DFT results

ZrSnS3 (P21/m) | r2SCAN+rVV10 | formation energy relative to the convex hull: 80 meV atom⁻¹ | cohesive energy: 4.96 eV/atom | crystal density: 4.23 g/cc | formation energy E_f calculated with spin–orbit coupling (SOC): -1.217 eV/atom; vs experiment: ZrSnS3 (orthorhombic, Pnma): density = 4.302 g/cm³ (calculated from X-ray cell)
MnSnVO6 (P312) | r2SCAN+U+rVV10 | mean atomic volume: 10.2 A^3/atom
Cd3BeS4 (I-42m), S_{Cd} center, position 2a, x/a = 0, y/b = 0, z/c = 0 | DD-RSH-CAM | ε(-/2-) − Ev: 2.44 eV | Ec − ε(-/2-): 0.81 eV
Sr7CaN4 (R3m) | PBEsol | enthalpy of formation: -0.65 eV/atom